DFT results

Within MACE-MPA-0 (machine-learned potential), SrPbO2 (P-3m1) is found to have a volume of the unit cell of 142.9 Å³, a number of atoms in the cell of 8 and a volume per atom of 17.86 Å³.